DFT results

| formula | space group | functional | remark | result |
|---|---|---|---|---|
| CoAuCu | P3m1 | DFT (PBEsol) | another spin order may be lower | net moment 1.66 μB/formula unit |
| Mg3Cr2Si3O12 | Ia-3d | r2SCAN+U | - | total magnetic moment 0.00 μB/formula unit |